Computed values

r2SCAN+rVV10 gives Zr(BH4)4 (space group P-43m, no. 215) an energy above the convex hull of 0.0 meV per atom, an E_coh per atom of 3.46 eV/atom and a mass density of 1.30 g cm⁻³. When it is measured, the density is 1.11 g/cm³.

r²SCAN gives PuBe4H12 (space group Im-3, no. 204) an energy above the convex hull of 62 meV per atom, an E_coh per atom of 2.87 eV/atom, a mass density of 3.84 g cm⁻³ and a formation energy per atom including spin-orbit coupling of -0.146 eV/atom.

r²SCAN gives InTa2F11 (space group Ibam, no. 72) an energy above the convex hull of 45 meV per atom, an E_coh per atom of 5.23 eV/atom, a mass density of 4.47 g cm⁻³ and a formation energy per atom including spin-orbit coupling of -3.226 eV/atom.

r2SCAN+rVV10 predicts that Mg3In2Cl8 (space group C2/m, no. 12) has an energy above the convex hull of 38 meV per atom, an E_coh per atom of 3.45 eV/atom and a mass density of 2.79 g cm⁻³.

r2SCAN+rVV10 predicts that C4H8CdO6 (space group P21/c) has an energy above the convex hull of 70 meV per atom, an E_coh per atom of 4.46 eV/atom and a mass density of 2.64 g cm⁻³.

r2SCAN+U predicts that CrV5(PO4)6 (space group P1, no. 1) has an energy above the convex hull of 51 meV per atom and a mass density of 3.42 g cm⁻³.

r2SCAN+U gives Na3Li3Mn2(CO3)2(PO4)2 (space group P1) an energy above the convex hull of 30 meV per atom and a mass density of 2.90 g cm⁻³.

r²SCAN gives monoclinic potassium erbium tungstate (remark: 4f levels left out) an energy above the convex hull of 0.0 meV per atom, a mass density of 7.51 g cm⁻³ and a formation energy per atom including spin-orbit coupling of -2.773 eV/atom.

r2SCAN+rVV10 predicts that Na2MgPuCl8 (space group P2/m, no. 10) has an energy above the convex hull of 42 meV per atom, an E_coh per atom of 3.65 eV/atom, a mass density of 3.25 g cm⁻³ and a formation energy per atom including spin-orbit coupling of -2.134 eV/atom.

r2SCAN+rVV10 predicts that Zn2GeTe4 (space group I-42m, no. 121) has an energy above the convex hull of 17 meV per atom, an E_coh per atom of 2.80 eV/atom, a mass density of 5.60 g cm⁻³ and a formation energy per atom including spin-orbit coupling of -0.302 eV/atom.

r²SCAN predicts that Ce3AlVS7 (space group P63, no. 173) has an energy above the convex hull of 0.0 meV per atom, an E_coh per atom of 5.45 eV/atom and a mass density of 4.47 g cm⁻³.

r²SCAN predicts that Fr2RbNbF6 (space group Fm-3m, no. 225) has an energy above the convex hull of 16 meV per atom, a mass density of 5.66 g cm⁻³ and a formation energy per atom including spin-orbit coupling of -3.020 eV/atom.

r²SCAN predicts that marcasite-type iron diselenide has an energy above the convex hull of 0.0 meV per atom, an E_coh per atom of 3.54 eV/atom and a mass density of 7.19 g cm⁻³. Experiment gives FeSe2 (Pnnm) a density of 7.07 g/cm³ (ferroselite, calculated from unit cell, X-ray density).

r²SCAN gives AlVO4-type aluminum phosphate an energy above the convex hull of 39 meV per atom, an E_coh per atom of 5.88 eV/atom and a mass density of 3.30 g cm⁻³. As measured, AlPO4 (trigonal, P3121) has a density of 2.566 g/cm³ (293 K).

r²SCAN predicts that Mg4(CN2)N2 (space group Pnma, no. 62) has an energy above the convex hull of 77 meV per atom, an E_coh per atom of 4.51 eV/atom and a mass density of 2.74 g cm⁻³.

r2SCAN+rVV10 gives Rb2AuSbS4 (space group Pbcm, no. 57) an energy above the convex hull of 10 meV per atom, an E_coh per atom of 3.35 eV/atom, a mass density of 4.27 g cm⁻³ and a formation energy per atom including spin-orbit coupling of -0.768 eV/atom.